When InAs is calculated with CHGNet 0.3.0 (machine-learned potential), the volume of the unit cell is 236.8 Å³ and the number of atoms in the cell is 8.

We ran PW91 on half-Heusler NiZnSb and found that its volume of the unit cell is 213.0 Å³ and its number of atoms in the cell is 12.

When tetragonal SnZr$_{2}$NbO$_{8}$ (P$\bar{4}$m2) is calculated with PBEsol, the cell volume V (12 atoms) is 133.3 Å³ and the volume per atom is 11.10 Å³.

When chalcopyrite-type ZnGeP$_{2}$ is calculated with r2SCAN+rVV10, the volume of the unit cell (16 atoms) is 315.4 Å³ and the volume per atom is 19.71 Å³.